Calculated properties

Within r2SCAN meta-GGA, CsRbHCl(11-20) [R3m] (d_slab = 6.8 Å) is found to have a surface energy of 0.24 J/m². fluorite-type PtSn2(110) [Fm-3m] was studied in r2SCAN meta-GGA, where its surface energy equals 0.65 J/m². Within r2SCAN meta-GGA, the (001) surface of HfFeP [Pnma] (ending in Fe over P) is found to have a surface energy of 1.98 J/m². Within r2SCAN meta-GGA, Mn3Co(010) [Cmcm] is found to have a surface energy of 1.88 J/m².